First-principles data

compound & symmetry & case & experiment & theory & remark & result \\
\hline
Co1 Cr1 Ho1 Si2 & P4/nmm & - & - & DFT-r2SCAN & - & modulus of rigidity (G) 93 GPa; Young modulus 226 GPa \\
Br3 Cs1 Pb1 & P4/mbm & - & - & r2SCAN+rVV10 & - & centroid of the occupied Br 4p PDOS (E_VBM = 0) -2.30 eV \\
3C-SiC & F-43m & interstitial Ni atom (Ni_i) & - & DFT-HSE06 & further charges may be stable & spectral width of the emission at T = 300 K (e⁻ capture, initial q = +1) 0.42 eV \\
In1 Sn1 Y1 & P3m1 & - & - & DFT-r2SCAN & - & electric field gradient (EFG) Vzz at yttrium nuclei 2.50 ×10²¹ V/m²; EFG asymmetry parameter η at the Y site 0.00; electric field gradient (EFG) Vzz at indium nuclei 1.27 ×10²¹ V/m²; EFG asymmetry parameter η at the In site 0.00; modulus of the indium nuclear quadrupole coupling e²Qq/h 23.6 MHz; highest pure quadrupole resonance frequency of indium 3.94 MHz \\
Br1 Sb1 Se1 & P3m1 & ordered P3m1 structure with 38% unlike-atom pairs & Br1 Sb1 Se1 (SbSI type, Pnma): band gap = 1.84 eV & DD-r2SCANH & - & computed band gap Eg 1.33 eV \\
Na1 S2 Tb1 & R-3m & at 600 kelvin & - & DFT-r2SCAN & - & median vg of heat-carrying phonons along the direction of lowest κ 2.0 km s⁻¹; median relaxation time τ of the heat carriers in the most thermally resistive direction 13 ps \\
Ge2 S5 Tl2 & C2/c & - & - & r2SCAN+rVV10 & - & conduction-band density-of-states effective mass 3.0 mₑ; 300 K effective density of conduction-band states NC 1.3e+20 cm⁻³; splitting between the lowest and second-lowest conduction bands 0.06 eV; hole mass 1.5 mₑ; effective hole mass for density of states calculations 2.3 mₑ; valence band effective density of states Nv at 300 K 8.6e+19 cm⁻³ \\
MgBeTe2 & P-4m2 & holes & - & r2SCAN with spin–orbit coupling & - & peak τ-scaled power factor σS²/τ at 300 K 6.6 ×10¹⁰ W/(m K² s); peak τ-scaled power factor σS²/τ at 600 K 23 ×10¹⁰ W/(m K² s); peak τ-scaled power factor σS²/τ at 900 K 45 ×10¹⁰ W/(m K² s) \\
Co3 Ni1 Zr8 & P422 & - & - & EAM (force field) & - & G_VRH 37.19 GPa; Young's modulus (Voigt–Reuss–Hill average) 101.8 GPa; highest phonon frequency at q = 0 for the cell used in the calculation 265.9 cm^-1; ΔE_mix vs. I4/mcm Zr2Co and I4/mcm Zr2Ni 0.374 meV per atom; νH 0.368; longitudinal sound velocity vl (polycrystalline) 4.907 km s⁻¹ \\
theta-Al2O3 & - & pair made of a Hf-on-Al substitution and a Ga-on-Al substitution (Hf_Al–Ga_Al) & - & DFT-r2SCAN & - & association energy for (Ga_Al–Hf_Al)^• formed from Ga_Al^× + Hf_Al^• (isolated defects minus complex) -0.02 eV; association energy for (Ga_Al–Hf_Al)′ formed from Ga_Al^× + Hf_Al′ (isolated defects minus complex) 0.79 eV \\
BaZr(BO3)2 & R-3 & Zr vacancy, in the growth that favours it most & - & r2SCAN with HSE06 band edges & - & formation energy with the Fermi level at midgap 3.20 eV \\
C2 Cr2 Sr1 & I4/mmm & ε_biax = +1% in the (001) plane, all other strains zero & - & DFT-PBEsol & - & lowest Γ-point phonon frequency excluding acoustic modes (imaginary reported as negative) 82.98 cm^-1 \\
Mg2SnSiAs4 & I-4 & - & - & HSE06 with spin–orbit coupling & - & intrinsic carrier concentration ni at T = 900 K 4.9e+14 cm⁻³ \\
Al2 Pt5 Zn1 & Cmmm & - & - & DFT-HSE06 & doubtful: it includes the strain energy of another functional's geometry & enthalpy of formation -0.96 eV/atom \\
MgBe3Po2Te2 & P-4m2 & interstitial H & - & the study of a defect (r2SCAN+rVV10, against HSE06's band edges) & - & defect formation energy E_f (EF at midgap, most favorable chemical potentials) 1.38 eV \\
ordered GaTe0.25Se0.75 & Cm & - & - & an optimally tuned hybrid with spin-orbit coupling & - & computed band gap Eg 1.77 eV \\